Computed values

Cd2SeTe (P-4m2)
functional: PBE+D4
cell volume: 126.2 Å³
number of formula units Z: 1

ErTh3As4 (Pm-3m)
functional: r2SCAN meta-GGA
cell volume: 211.8 Å³
number of formula units Z: 1

Ca2BeH6 (Fm-3m)
functional: r2SCAN meta-GGA
cell volume: 319.3 Å³
number of formula units Z: 4
volume per atom: 8.870 Å³

NiHfSe4 (P2/m)
functional: r²SCAN+rVV10
cell volume: 646.8 Å³
number of atoms in the cell: 30
volume per atom: 21.56 Å³

MgCdZn2S4 (Amm2)
functional: vdW-DF2
cell volume: 377.9 Å³
number of formula units Z: 2

In2Al5AsSb4P2 (Cm)
functional: GGA-PBEsol
cell volume: 748.9 Å³
number of formula units Z: 2
volume per atom: 26.75 Å³

LaNbPO (P4/nmm)
functional: r2SCAN meta-GGA
cell volume: 151.7 Å³
number of atoms in the cell: 8
volume per atom: 18.97 Å³

Ti2MoGa (P4/mmm)
functional: r2SCAN meta-GGA
cell volume: 62.96 Å³
number of formula units Z: 1
volume per atom: 15.74 Å³

Mo24InSi7 (Im-3)
functional: r2SCAN meta-GGA
cell volume (64 atoms): 947.8 Å³

B12P6As3BiSb2 (Pm)
functional: PET-OMAD-S (machine-learned potential)
cell volume (Z = 1): 325.6 Å³

Nb2TiMoS8 (Pm)
functional: PET-MAD-S 1.6 (machine-learned potential)
cell volume (Z = 1): 228.8 Å³

La7AsP5 (Cmcm)
functional: r²SCAN+rVV10
cell volume (52 atoms): 1494 Å³

GaAl2NAs2 (P3m1)
functional: GGA-PBE
cell volume: 114.0 Å³
number of atoms in the cell: 6

P4SO6 (P2_1/c)
functional: HSE06+D3(BJ)
cell volume: 694.9 Å³
number of atoms in the cell: 44

anticotunnite lithium oxide
functional: PET-MAD-S 1.6+D3(BJ) (machine-learned potential)
cell volume: 87.22 Å³
number of atoms in the cell: 12

PdNiTe4 (P2/m)
functional: r²SCAN+D3(BJ)
cell volume (6 atoms): 140.5 Å³

CoCu3Al (I4mm)
functional: r2SCAN meta-GGA
cell volume (10 atoms): 119.8 Å³

VGa (P2_1/m)
functional: r2SCAN meta-GGA
cell volume (Z = 2): 55.24 Å³

α-tin (Fd-3m)
functional: GGA-PBEsol
cell volume (8 atoms): 278.3 Å³

hafnon (hafnium silicate)
functional: GGA-PBE
cell volume (Z = 4): 267.2 Å³

LaYGaSn (Amm2)
functional: r2SCAN meta-GGA
cell volume (8 atoms): 224.6 Å³

ordered Mg0.5Zn0.5S0.5Se0.5 (P-4m2)
functional: PET-OMat-S (machine-learned potential)
cell volume: 187.2 Å³
number of atoms in the cell: 8
volume per atom: 23.40 Å³

In3AlN4 (Pc)
functional: MACE-MPA-0 (machine-learned potential)
cell volume: 232.7 Å³
number of formula units Z: 2

B4N2PAs (P3m1)
functional: GGA-PBEsol
cell volume (8 atoms): 73.04 Å³

Al2CS (I-42d)
functional: GGA-PBEsol
cell volume: 242.9 Å³
number of formula units Z: 4
volume per atom: 15.18 Å³

Tl3Co4F13 (I4/mmm)
functional: r2SCAN meta-GGA
cell volume (40 atoms): 534.4 Å³

Bi2Se (P-3m1)
functional: GGA-PBEsol
cell volume: 553.7 Å³
number of atoms in the cell: 18

V6RuCo (Pm-3)
functional: HISS
cell volume (Z = 1): 99.82 Å³

Li2Mg3Ti5O3N5F2 (P4/mmm)
functional: r²SCAN+rVV10
cell volume (20 atoms): 183.8 Å³

ordered Sn0.25Ge0.5Si0.25O2 (C2/m)
functional: HSE06 hybrid DFT
cell volume (24 atoms): 227.8 Å³

Cs2AgPu3O12 (R-3m)
functional: r²SCAN+U
cell volume (hexagonal axes, Z = 3): 979.0 Å³
volume per atom: 18.13 Å³

face-centered cubic titanium
functional: r2SCAN meta-GGA
cell volume (4 atoms): 69.41 Å³